Simulation summary

Calculations on monoclinic Al3BN4 (Cm) (start: r²SCAN) with G0W0@r²SCAN yield a lowest direct E_g^QP (G0W0 from r2SCAN) of 5.96 eV and a r2SCAN-based G0W0 direct–fundamental gap difference of 0.00 eV.

Calculations on orthorhombic ordered Sn0.75Ge0.25O2 (Immm) (start: r²SCAN) with G0W0@r²SCAN yield a lowest direct E_g^QP (G0W0 from r2SCAN) of 3.37 eV and a r2SCAN-based G0W0 direct–fundamental gap difference of 0.00 eV.

With G0W0@r²SCAN, we obtain for RbTaO3 (R3m) (start: r²SCAN) a lowest direct E_g^QP (G0W0 from r2SCAN) of 4.92 eV and a r2SCAN-based G0W0 direct–fundamental gap difference of 0.68 eV.